Simulation summary

crystal	symmetry	theory	unit cell volume [Å³]	number of atoms in the cell
palladium nickel boride (PdNi2B)	No. 63	PET-OMat-S (machine-learned potential)	168.2	16